With PBEsol, we obtain for delafossite CuLaO2 (No. 166) a lowest optical phonon at the zone centre (negative if imaginary) of 113.5 cm⁻¹, a mean lattice thermal conductivity at 300 K of 13.54 W/(m K), a lattice thermal conductivity across the c axis at 300 K of 12.12 W/(m K) and a mean lattice thermal conductivity at 300 K with a single isotope of each element of 13.60 W/(m K).
Calculations on cadmium metaarsenate (CdAs2O6) (No. 162) (+0.75% [0001] uniaxial strain) with PBEsol yield a lowest optical phonon at the zone centre (negative if imaginary) of 129.8 cm⁻¹, a mean lattice thermal conductivity at 300 K of 10.03 W/(m K), a lattice thermal conductivity across the c axis at 300 K of 12.40 W/(m K), a lattice thermal conductivity along the c axis at 300 K of 5.268 W/(m K) and a mean lattice thermal conductivity at 300 K with a single isotope of each element of 10.16 W/(m K).